PBEsol+D3 run on ordered Cd0.25Mg0.75O in Amm2 finished: cell volume (16 atoms) = 217.2 Å³
DFT-PBEsol run on Y2Co2CAl2 in C2/m finished: cell volume (Z = 2) = 226.6 Å³, volume per atom = 16.18 Å³
DFT-PBEsol run on Ga3P2As in P3m1 finished: cell volume (6 atoms) = 125.5 Å³
DFT (r2SCAN) run on Sc9Al3N2 in P-3m1 finished: cell volume = 259.3 Å³, number of formula units Z = 1